{"formula": "Zr2CoGa2", "sg": "C2/m, #12", "xc": "r²SCAN", "worst-axis resistivity scaling figure of merit ρ0 × λ [×10⁻¹⁶ Ω m²]": 42.6}
{"formula": "K2Cd2SeS2", "sg": "C2/m", "xc": "r2SCAN+rVV10", "electron effective mass for density of states calculations [m_0]": 0.27, "conduction band effective density of states Nc at 300 K [per cm³]": 3.5e+18, "energy separation between the two lowest conduction bands [eV]": 1.93, "valence-band hole effective mass [m_0]": 1.1, "hole DOS mass mdh [m_0]": 3.0, "VB effective density of states at 300 K [per cm³]": 1.3e+20}
{"formula": "BaCuSi2O6", "sg": "I41/acd", "xc": "r2SCAN+U", "hull distance [meV/atom]": 0.0, "calculated density [g/cc]": 4.18}
{"formula": "Rb2Li2ZrTe4", "sg": "C222, #21", "xc": "r2SCAN+rVV10", "electron effective mass for density of states calculations [m_0]": 1.8, "conduction band effective density of states Nc at 300 K [per cm³]": 6e+19, "energy separation between the two lowest conduction bands [eV]": 0.07, "valence-band hole effective mass [m_0]": 0.70, "hole DOS mass mdh [m_0]": 0.70, "VB effective density of states at 300 K [per cm³]": 1.5e+19}
{"formula": "YZnPS", "sg": "R-3m", "case": "sheet, 1 layer", "xc": "r2SCAN+D3(BJ)", "cleaving energy [J/m²]": 0.30}
{"formula": "BaYON", "sg": "Pca21, #29", "xc": "r²SCAN", "elastic constant C44 [GPa]": 38.4, "elastic constant C55 [GPa]": 46.2, "elastic constant C66 [GPa]": 12.4}
{"formula": "PtOF2", "sg": "Pca21, #29", "case": "holes", "xc": "HSE06 + spin-orbit coupling", "remark": "The holes are so heavy that they may hop rather than move in bands, which the calculation assumes", "Seebeck coefficient α for a doping density of 1e+18/cm³ at 900 K [uV/K]": 815, "Seebeck coefficient α for a doping density of 1e+19/cm³ at 900 K [uV/K]": 617, "Seebeck coefficient α for a doping density of 1e+20/cm³ at 900 K [uV/K]": 419, "Seebeck coefficient α for a doping density of 1e+21/cm³ at 900 K [uV/K]": 221}
{"formula": "HfO2-Al2O3 glass (molar ratio 97.4:2.6)", "xc": "r2SCAN+rVV10", "remark": "a learned potential made the glass", "mass density (ρ) [g/cc]": 9.187, "modulus of elasticity [GPa]": 157.442, "average coordination number of the cations": 6.340, "mean bond distance [Å]": 2.095, "formation energy [eV atom⁻¹]": -3.704}